DFT results

Ru2LuGeC in Cmcm, no. 63
functional: PET-OMat-S (machine-learned potential)
energy of formation: -0.46 eV per atom

DyAl2 in Fd-3m
functional: DFT (r2SCAN)
colour CIELAB (L*): 84
colour CIELAB (a*): -3
colour CIELAB (b*): 5
colour CIELAB (C*): 6

Y2Ge2O7 in C2/m, no. 12, +2% equibiaxial strain in (001)
functional: CHGNet 0.3.0+D3(BJ) (machine-learned potential)
energy relative to the unstrained cell: 4.645 meV/atom
mean in-plane stress, positive in tension: 2.574 GPa

Cu2CsSbCl6 in R-3, no. 148
functional: r2SCAN+rVV10
energy above hull: 99 meV/atom
cohesive energy: 3.07 eV/atom
density: 3.14 g/cm³
formation energy with spin-orbit coupling: -1.098 eV/atom

NiFeSb4 in P2/m, no. 10
functional: DFT (r2SCAN)
states at Fermi level with spin-orbit coupling: 0.23 per eV per atom

Sr2P7Cl in C2/c, no. 15
functional: r2SCAN+rVV10
energy above hull: 2 meV/atom
cohesive energy: 3.93 eV/atom
density: 2.93 g/cm³

In9Cu11 in P2/m, no. 10
functional: DFT (r2SCAN)
bulk modulus: 99 GPa

Fe5RuIr6 in Immm, 193Ir Mössbauer spectrum
functional: DFT (r2SCAN)
mean isomer shift against Ir metal: 0.61 mm/s

Y2BaS4 in Pnma, no. 62, temperature: 600 K
functional: r2SCAN+rVV10
lattice thermal conductivity: 1.8 W/(m K)
isotopically pure lattice thermal conductivity: 1.8 W/(m K)
lattice thermal conductivity in 100 nm grains: 1.4 W/(m K)
lattice thermal diffusivity: 1.1 mm²/s
isochoric heat capacity: 1.59 MJ/(m³ K)
heat capacity weighted anharmonic linewidth percent of frequency: 3.3

Ni3Fe7 in P4/mmm, no. 123, (001) slab
functional: DFT (r2SCAN)
surface energy: 2.51 J/m²

Hf5BN4 in I4/m, no. 87
functional: DFT (r2SCAN)
unscreened plasma energy of free electrons: 6.19 eV
least unscreened plasma energy over polarisations: 5.74 eV
plasmonic quality −ε1/ε2 at 633 nm: 1.3
sunlight absorbed by an opaque piece: 35 %
daylight through a 10 nm film: 64 %
mean interband ε2 from 800 to 2500 nm: 22

Y3RuO7 in C2221, O 1s core level
functional: hybrid DFT (HSE06)
binding energy from the valence band top: 526.38 eV